Computed values

Q: What does r2SCAN meta-GGA give for Fe₂PdAg (R3̄m)?
A: The unit cell volume (hexagonal axes, Z = 6) is 342.0 Å³.

Q: What does DFT (PBEsol) give for MnCo2Al (P4/mmm)?
A: The unit cell volume (16 atoms) is 178.3 Å³.

Task: estimate the r²SCAN+rVV10 result for BaNi₂Ge₂O₇ (I4/mmm) (remark: not the ground state).
Answer: unit cell volume 254.9 Å³ and number of atoms in the cell 24

Q: What does r²SCAN+U+rVV10 give for ordered MnBr₁.₅Cl₀.₅ (P2₁)?
A: The unit cell volume (12 atoms) is 304.7 Å³.

Task: estimate the DFT (PBE) result for Pb₂SeTe (P4/mmm).
Answer: unit cell volume 131.6 Å³ and number of formula units Z 1

Q: What does r2SCAN meta-GGA give for ZrFeSb (P6₃mc)?
A: The unit cell volume (Z = 2) is 113.5 Å³ and the volume per atom is 18.91 Å³.

Q: What does DFT (PBEsol) give for Sn₂Pb₃Se₆ (C2)?
A: The unit cell volume is 630.4 Å³ and the number of atoms in the cell is 22.

Q: What does HSE06 hybrid DFT give for Cd₄SSe₂Te (R3m)?
A: The unit cell volume (hexagonal axes) is 709.6 Å³, the number of formula units Z is 3 and the volume per atom is 29.57 Å³.